Computed values

crystal  symmetry  theory  result
Ti2O(PO4)2·2H2O  P-1  r²SCAN  high-frequency relative permittivity 3.37; lattice contribution to the static dielectric constant 8.23; refraction index 1.83; birefringence magnitude 0.060; reflectance in the transparent region below the gap 0.087; electronic contribution to the polarizability 22.1 Å³ per formula unit
monoclinic TlIn(CO$_3$)$_2$  C2/c  r²SCAN  bulk/shear modulus ratio 3.19; longitudinal sound velocity 3.83 km s⁻¹; S-wave velocity V$_S$ 1.80 km s⁻¹; average elastic wave velocity v$_m$ 2.03 km s⁻¹; T$_{Debye}$ 255 K; κ$_{min}$ 0.74 W/(m·K)
anhydrite (calcium sulphate)  Cmcm  r²SCAN  O rms vibrational amplitude per axis at 0 K 6.2 pm; O rms vibrational amplitude per axis at 300 K 10.7 pm; S rms vibrational amplitude per axis at 0 K 4.2 pm; S rms vibrational amplitude per axis at 300 K 7.8 pm; Ca rms vibrational amplitude per axis at 0 K 4.9 pm; Ca rms vibrational amplitude per axis at 300 K 8.7 pm
tetragonal Y$_5$AlTe$_4$  I4/m  r2SCAN+rVV10  magnetization M 0.00 μ_B/atom